Compound, Space group, Theory, Result
Pt3Te2, "R32, rhombohedral", r2SCAN, minimum platinum–tellurium bond distance d_min 2.66 Å
Li3Pa2ZrSe6, C2/m, r2SCAN, minimum lithium–selenium bond distance d_min 2.64 Å; minimum zirconium–selenium bond distance d_min 2.76 Å; minimum protactinium–selenium bond distance d_min 2.91 Å
Li16N8OTa2, "R-3, rhombohedral", r2SCAN, minimum tantalum–nitrogen bond distance d_min 1.95 Å; minimum lithium–oxygen bond distance d_min 1.96 Å; minimum lithium–nitrogen bond distance d_min 2.01 Å
As2Ti, "Pnma, orthorhombic", r2SCAN, NN As–As separation 2.56 Å; minimum titanium–arsenic bond distance d_min 2.63 Å
Ag3BaIn2, "P6/mmm, hexagonal", r2SCAN, minimum silver–indium bond distance d_min 2.90 Å; minimum barium–indium bond distance d_min 3.53 Å
GdNaTe2, "R-3m, rhombohedral", r2SCAN+rVV10, minimum gadolinium–tellurium bond distance d_min 3.11 Å; minimum sodium–tellurium bond distance d_min 3.22 Å
CaAsP2, P-1, r2SCAN, NN P–P separation 2.19 Å; minimum arsenic–phosphorus bond distance d_min 2.32 Å; minimum calcium–arsenic bond distance d_min 2.95 Å
Na2NiS2, Cmc21, r2SCAN, minimum nickel–sulfur bond distance d_min 2.22 Å; minimum sodium–sulfur bond distance d_min 2.80 Å
Cs3K(O2)3, R-3c, r2SCAN, NN O–O separation 1.38 Å; minimum potassium–oxygen bond distance d_min 2.79 Å; minimum cesium–oxygen bond distance d_min 2.88 Å
CsHgMoCl6, P312, r2SCAN+U+rVV10, minimum molybdenum–chlorine bond distance d_min 2.47 Å; minimum mercury–chlorine bond distance d_min 2.68 Å; minimum cesium–chlorine bond distance d_min 3.42 Å
Ag2Au7, "P-31m, trigonal", r2SCAN, minimum silver–gold bond distance d_min 2.90 Å; NN Au–Au separation 2.90 Å
Ni2Mn3W(PO4)6, P1, r2SCAN+U, minimum phosphorus–oxygen bond distance d_min 1.49 Å; minimum tungsten–oxygen bond distance d_min 1.84 Å; minimum manganese–oxygen bond distance d_min 1.86 Å; minimum nickel–oxygen bond distance d_min 2.01 Å